Calculated properties

Within r2SCAN, Ga3Co2Ba [Cmcm] is found to have an energy above hull of 46 meV/atom, a cohesive energy of 3.64 eV/atom, a states at Fermi level of 0.51 per eV per atom, an unenhanced Sommerfeld coefficient of 7.20 mJ/(mol K²) and a density of 7.15 g/cm³.
FeCrB [Pnma] was studied in r2SCAN, where its energy above hull equals 125 meV/atom, its cohesive energy equals 4.94 eV/atom, its states at Fermi level equals 0.46 per eV per atom, its unenhanced Sommerfeld coefficient equals 3.24 mJ/(mol K²) and its density equals 7.07 g/cm³.
Within a learned potential, harmonic, at constant volume, without any electrons' part, on a structure that the potential relaxed and DFT didn't, AlZnSbTe [Pmn21] is found to have a harmonic heat capacity at 298 K by a learned potential of 93.2 J/(mol K).
Within r2SCAN, Ba2Pd2Ge [Fdd2] is found to have an energy above hull of 19 meV/atom, a cohesive energy of 3.94 eV/atom, a states at Fermi level of 0.07 per eV per atom, an unenhanced Sommerfeld coefficient of 0.90 mJ/(mol K²) and a density of 7.08 g/cm³.
Within r2SCAN, Y3ONSe2 [C2/m] is found to have a vibrational entropy (50 K) of 16.8 J/(mol K), a vibrational entropy (100 K) of 60.2 J/(mol K), a vibrational entropy (200 K) of 138.6 J/(mol K), a vibrational entropy (298 K) of 196.0 J/(mol K), a vibrational entropy (600 K) of 309.4 J/(mol K) and a vibrational entropy (1000 K) of 396.2 J/(mol K).
Within r2SCAN, ZrTaCN [R3m] is found to have an energy above hull of 84 meV/atom, a cohesive energy of 7.75 eV/atom, a states at Fermi level of 0.29 per eV per atom, an unenhanced Sommerfeld coefficient of 2.76 mJ/(mol K²), a density of 10.62 g/cm³ and a formation energy with spin-orbit coupling of -1.232 eV/atom.
V5Sb4(110) surface [I4/m] (6.9 Å film) was studied in PBEsol+DMFT, where its electronic heat capacity coefficient γ equals 21.834 mJ/(mol K²).
GaSrBaSi [Amm2] was studied in r2SCAN, where its energy above hull equals 33 meV/atom, its cohesive energy equals 3.34 eV/atom, its states at Fermi level equals 0.45 per eV per atom, its unenhanced Sommerfeld coefficient equals 4.20 mJ/(mol K²) and its density equals 4.19 g/cm³.
Within PBEsol+DMFT, NiRuLaAs2 [P4/nmm] is found to have an electronic heat capacity coefficient γ of 8.470 mJ/(mol K²).
Within r2SCAN+rVV10, La3SnS6 [Cmc21] is found to have an energy above hull of 76 meV/atom, a cohesive energy of 5.44 eV/atom, a states at Fermi level of 0.13 per eV per atom, an unenhanced Sommerfeld coefficient of 3.0 mJ/(mol K²), a density of 4.56 g/cm³ and a formation energy with spin-orbit coupling of -1.974 eV/atom.
Co9ErSi2 [I41/amd] was studied in r2SCAN, where its energy above hull equals 92 meV/atom, its states at Fermi level equals 0.80 per eV per atom, its unenhanced Sommerfeld coefficient equals 22.7 mJ/(mol K²), its density equals 8.66 g/cm³ and its net moment without 4f moments equals 12.58 μB per formula unit.
CeLi2SbSe4 [I-4m2] was studied in r2SCAN, where its energy above hull equals 21 meV/atom, its cohesive energy equals 3.78 eV/atom, its states at Fermi level equals 0.33 per eV per atom, its unenhanced Sommerfeld coefficient equals 6.24 mJ/(mol K²), its density equals 5.02 g/cm³ and its formation energy with spin-orbit coupling equals -1.299 eV/atom.